Crystal & Space group & Functional & Lattice constant a [Å] & Lattice constant c [Å] & Density [g/cm³] & Mean distance to the nearest neighbour [Å] \\
\hline
rhombohedral In₄PAs₂Sb & R3m & r²SCAN & 4.361 & 42.85 & 5.378 & 2.638 \\